Calculated properties

## tetragonal Re3Dy2Si5 [P4/mnc]
r2SCAN results
DOS at the Fermi level: 0.36 per eV per atom